First-principles data

1. ZnP2 (space group Pna21, No. 33): r2SCANh total spin moment 0.00 μB per formula unit